Computed values

Er5Mo2O12 in C2 was studied in r²SCAN+U, where its conduction-band effective mass at 3° from the a axis equals 1.9 m0, its effective mass of electrons along the crystallographic b axis equals 3.0 m0 and its electron effective mass at 3° from the normal to the ab plane equals 8.8 m0. Fe6Pt2PdNi in P4mm was studied in PBEsol+DMFT, where its largest long-lived d-shell local moment in the paramagnetic state equals 2.624 μB and its maximum instantaneous local moment of a d shell equals 2.828 μB. CmCrPo₂O in C2/m, #12 was studied in r²SCAN, where its per-atom curium 6d orbital population (occupied states) equals 1.4, its mean energy of the occupied curium 6d states measured from EF equals -3.92 eV, its per-atom curium 5f orbital population (occupied states) equals 7.2, its mean energy of the occupied curium 5f states measured from EF equals -3.54 eV, its n(Cr 3d) per atom summed over filled states equals 4.7 and its Cr 3d-band center vs. EF (occupied states) equals -2.11 eV. Within r²SCAN, AlSc₂N₃ in C2/m, #12 is found to have a formation energy from the elements of -1.85 eV atom⁻¹. Cu₃BaF₉ in Amm2, #38 was studied in HSE, where its theoretical band-gap energy equals 1.09 eV. Within r²SCAN+rVV10, CuEuCeTeSe₂ in Cmcm, #63 is found to have a magnetic polarization J of 0.56 T. Ni₅La₂B₄ in C2/m, #12 was studied in r²SCAN+rVV10, where its magnetic moment per atom equals 0.00 μB per atom. Within r²SCAN + SOC, RbSc5S8 in C2/m is found to have a spin-orbit split-off energy of 0.088 eV, a magnitude of the valence-band spin splitting of 0.00 meV, a linear spin-splitting coefficient for holes of 0.00 eV Å, a conduction-band spin splitting of 0.00 meV and a spin-splitting coefficient αCB of 0.00 eV Å. Within r²SCAN, the (1-12) facet of BiLaSrBaO₆ in P-1, #2 (O termination above 2 O and O, from the bulk band edges) is found to have a surface IP of 5.75 eV. Pt₁₅Pd₄Rh in P4/mmm, #123 was studied in r²SCAN, where its on-site magnetic moment m_Rh equals 1.14 μB. A neutral Be vacancy in BeZnS2 in I-42d (32-atom cell, from the pure elements) was studied in r²SCAN, where its E_form equals 5.04 eV. Ga₄ZnSc in Immm, #71 was studied in r²SCAN, where its ε2 at 0.5 eV excluding the intraband (Drude) term equals 57, its ε2 at 0.75 eV excluding the intraband (Drude) term equals 77, its ε2 at 1 eV excluding the intraband (Drude) term equals 72, its ε2 at 1.25 eV excluding the intraband (Drude) term equals 52, its ε2 at 1.5 eV excluding the intraband (Drude) term equals 44 and its ε2 at 2 eV excluding the intraband (Drude) term equals 31. Within B3LYP, ZrP₂O₆F₂ in P-3m1, #164 is found to have a theoretical minimum direct energy gap of 6.319 eV. Within r²SCAN, RhU₂C₂ in I4/mmm, #139 is found to have a bulk modulus K of 165 GPa. Au4GaSn in C2/m was studied in r²SCAN, where its free-carrier plasma energy without interband screening equals 7.62 eV, its unscreened plasma energy (minimum over polarisation directions) equals 6.22 eV, its energy of the lowest-lying plasmon equals 10.51 eV, its plasmonic figure of merit −ε′/ε″ at 633 nm equals 0.81, its solar absorptance of an opaque sample equals 24 % and its luminous transmittance T_lum for a 10 nm thin film equals 25 %. MgZnMn2O6 in R3 was studied in r²SCAN+U, where its elastic tensor component C15 equals 4.1 GPa.